DFT results

| compound | space group | method | isotropic aggregate V_S [km/s] | elastic Debye temperature θ_D [K] |
|---|---|---|---|---|
| tetragonal Al4As3Sb | I-42m | DFT-PBEsol | 3.057 | 349.2 |